Task: estimate the r2SCAN+U result for VZrCa2O6 [No. 14].
Answer: V–O nearest-neighbor distance 1.90 Å, Zr–O nearest-neighbor distance 2.06 Å and Ca–O nearest-neighbor distance 2.34 Å

Task: estimate the r2SCAN+U result for NaCd2CrF8 [Cmmm].
Answer: Cr–F nearest-neighbor distance 1.91 Å, Na–F nearest-neighbor distance 2.14 Å and Cd–F nearest-neighbor distance 2.18 Å

Q: What does r²SCAN give for Cu4Ba3Si2 [No. 12]?
A: The Cu–Si nearest-neighbor distance is 2.35 Å and the Ba–Cu nearest-neighbor distance is 3.20 Å.

Q: What does r²SCAN give for AmAg3F8 [No. 12]?
A: The Am–F nearest-neighbor distance is 2.17 Å and the Ag–F nearest-neighbor distance is 2.18 Å.

Q: What does r²SCAN give for Y2Au5Ga3 [Cmc21]?
A: The Au–Ga nearest-neighbor distance is 2.55 Å, the Y–Au nearest-neighbor distance is 3.04 Å and the Y–Ga nearest-neighbor distance is 3.05 Å.

Task: estimate the r²SCAN result for Ag2GeS3 [No. 14].
Answer: Ge–S nearest-neighbor distance 2.18 Å and Ag–S nearest-neighbor distance 2.51 Å

Q: What does r²SCAN give for IrYGe [No. 189]?
A: The Ir–Ge nearest-neighbor distance is 2.59 Å and the Y–Ge nearest-neighbor distance is 2.87 Å.

Task: estimate the r²SCAN result for InRhNd [No. 189].
Answer: Rh–In nearest-neighbor distance 2.77 Å and Nd–Rh nearest-neighbor distance 3.05 Å

Q: What does r2SCAN+U give for CoPt2O6 [P-31m]?
A: The Pt–O nearest-neighbor distance is 1.98 Å and the Co–O nearest-neighbor distance is 2.07 Å.

Q: What does r²SCAN give for Gd3Si2O6Cl5 [No. 12]?
A: The Si–O nearest-neighbor distance is 1.61 Å, the Gd–O nearest-neighbor distance is 2.25 Å and the Gd–Cl nearest-neighbor distance is 2.68 Å.

Q: What does r²SCAN give for AgZr2Y [No. 99]?
A: The Zr–Ag nearest-neighbor distance is 2.99 Å, the nearest-neighbour spacing d(Zr–Zr) is 3.13 Å and the Y–Ag nearest-neighbor distance is 3.17 Å.

Q: What does r2SCAN+rVV10 give for ZrOF2 [Pca21]?
A: The Zr–O nearest-neighbor distance is 2.03 Å and the Zr–F nearest-neighbor distance is 2.07 Å.

Q: What does r²SCAN give for Ga4Ag2PdBa [No. 166]?
A: The Ag–Ga nearest-neighbor distance is 2.65 Å, the Pd–Ga nearest-neighbor distance is 2.68 Å and the Ba–Ga nearest-neighbor distance is 3.40 Å.

Task: estimate the r2SCAN+rVV10 result for In2Ca5Sb6 [No. 55].
Answer: In–Sb nearest-neighbor distance 2.82 Å, nearest-neighbour spacing d(Sb–Sb) 2.87 Å and Ca–Sb nearest-neighbor distance 3.12 Å

Task: estimate the r²SCAN result for V4NbTa3O20 [No. 6].
Answer: V–O nearest-neighbor distance 1.68 Å, Nb–O nearest-neighbor distance 1.89 Å and Ta–O nearest-neighbor distance 1.90 Å

Q: What does r²SCAN give for Ni4Ca2GeP3 [No. 115]?
A: The Ni–P nearest-neighbor distance is 2.27 Å, the Ni–Ge nearest-neighbor distance is 2.32 Å and the Ca–P nearest-neighbor distance is 3.00 Å.

Q: What does r2SCAN+rVV10 give for GdCsTeSe [No. 186]?
A: The Gd–Se nearest-neighbor distance is 2.94 Å, the Gd–Te nearest-neighbor distance is 3.11 Å and the Cs–Se nearest-neighbor distance is 3.61 Å.

Task: estimate the r2SCAN+rVV10 result for PuNaKSe3 [No. 11].
Answer: Pu–Se nearest-neighbor distance 2.70 Å, Na–Se nearest-neighbor distance 2.95 Å and K–Se nearest-neighbor distance 3.19 Å

Q: What does r2SCAN+rVV10 give for La8AsSe3S4 [No. 166]?
A: The La–S nearest-neighbor distance is 2.92 Å, the La–As nearest-neighbor distance is 3.02 Å and the La–Se nearest-neighbor distance is 3.06 Å.

Task: estimate the r²SCAN result for InCu2F8 [No. 12].
Answer: Cu–F nearest-neighbor distance 1.86 Å and In–F nearest-neighbor distance 2.06 Å

Q: What does r2SCAN+rVV10 give for Ga2PbCl2F6 [No. 164]?
A: The Ga–F nearest-neighbor distance is 1.79 Å, the Ga–Cl nearest-neighbor distance is 2.13 Å and the Pb–F nearest-neighbor distance is 2.44 Å.

Task: estimate the r²SCAN result for GaAlB2O6 [No. 148].
Answer: B–O nearest-neighbor distance 1.38 Å, Al–O nearest-neighbor distance 1.92 Å and Ga–O nearest-neighbor distance 2.00 Å

Task: estimate the r²SCAN result for CuPdP2O7 [C2/c].
Answer: P–O nearest-neighbor distance 1.50 Å, Cu–O nearest-neighbor distance 1.89 Å and Pd–O nearest-neighbor distance 2.01 Å

Q: What does r²SCAN give for Li2KSb3S6 [No. 12]?
A: The Li–S nearest-neighbor distance is 2.44 Å, the Sb–S nearest-neighbor distance is 2.44 Å and the K–S nearest-neighbor distance is 3.12 Å.

Q: What does r²SCAN give for Zr3Pd4Sb4 [I-42m]?
A: The Zr–Pd nearest-neighbor distance is 2.69 Å and the Pd–Sb nearest-neighbor distance is 2.71 Å.

Q: What does r²SCAN give for NaBaUN3 [C2/c]?
A: The U–N nearest-neighbor distance is 1.99 Å, the Na–N nearest-neighbor distance is 2.52 Å and the Ba–N nearest-neighbor distance is 2.95 Å.

Task: estimate the r²SCAN result for CaHPO4 [P1].
Answer: H–O nearest-neighbor distance 1.01 Å, P–O nearest-neighbor distance 1.51 Å and Ca–O nearest-neighbor distance 2.27 Å

Task: estimate the r²SCAN result for Ag4Pd2Sr3 [No. 12].
Answer: Pd–Ag nearest-neighbor distance 2.68 Å, Sr–Pd nearest-neighbor distance 3.28 Å and Sr–Ag nearest-neighbor distance 3.29 Å

Q: What does r²SCAN give for lanthanum gallate [No. 74]?
A: The Ga–O nearest-neighbor distance is 1.97 Å and the La–O nearest-neighbor distance is 2.40 Å.

Q: What does r2SCAN+rVV10 give for NpTlK2Cl6 [No. 14]?
A: The Np–Cl nearest-neighbor distance is 2.73 Å, the K–Cl nearest-neighbor distance is 3.10 Å and the Tl–Cl nearest-neighbor distance is 3.10 Å.

Task: estimate the r2SCAN+rVV10 result for CaN4H16B2 [No. 12].
Answer: N–H nearest-neighbor distance 1.02 Å, B–H nearest-neighbor distance 1.22 Å and Ca–H nearest-neighbor distance 2.35 Å

Q: What does r²SCAN give for Re2NaK3O9 [No. 194]?
A: The Re–O nearest-neighbor distance is 1.76 Å, the Na–O nearest-neighbor distance is 2.32 Å and the K–O nearest-neighbor distance is 2.81 Å.